Calculated properties

r2SCAN meta-GGA gives hexagonal BaCaGa2Si2 (space group P63/mmc) a reflection dip wavelength λ_dip of 710 nm and a reflectance at the dip minimum of 33 %.
r2SCAN meta-GGA gives rhombohedral Y2AuZn16 (space group R3m) a reflection dip wavelength λ_dip of 630 nm and a reflectance at the dip minimum of 55 %.
r2SCAN meta-GGA predicts that Sc2InSn2 (space group P4/mbm) has a reflection dip wavelength λ_dip of 390 nm and a reflectance at the dip minimum of 53 %.
r2SCAN meta-GGA gives tetragonal Ti5PdZn2 (space group I4/mmm) a reflection dip wavelength λ_dip of 520 nm and a reflectance at the dip minimum of 47 %.
r2SCAN meta-GGA predicts that tetragonal MgIrSn4 (space group I4/mcm) has a reflection dip wavelength λ_dip of 500 nm and a reflectance at the dip minimum of 57 %.
r2SCAN meta-GGA gives orthorhombic YGaAl (space group Pnma) a reflection dip wavelength λ_dip of 700 nm and a reflectance at the dip minimum of 52 %.
r2SCAN meta-GGA predicts that rhombohedral Zr3O2 (space group R-3c) has a reflection dip wavelength λ_dip of 420 nm and a reflectance at the dip minimum of 44 %.
r2SCAN meta-GGA gives LaFe2GeSi (space group I4mm) a reflection dip wavelength λ_dip of 460 nm and a reflectance at the dip minimum of 40 %.
r2SCAN meta-GGA gives tetragonal SrCaRuO4 (space group I4mm) a reflection dip wavelength λ_dip of 400 nm and a reflectance at the dip minimum of 15 %.
r2SCAN meta-GGA predicts that tetragonal ZrAg4Zn5 (space group P4/mmm) has a reflection dip wavelength λ_dip of 460 nm and a reflectance at the dip minimum of 49 %.
r2SCAN meta-GGA predicts that orthorhombic SrBeAs2 (space group Fmm2) has a reflection dip wavelength λ_dip of 430 nm and a reflectance at the dip minimum of 29 %.
r²SCAN+rVV10 gives orthorhombic Ca3Au2Bi2 (space group Cmmm) a reflection dip wavelength λ_dip of 460 nm and a reflectance at the dip minimum of 40 %.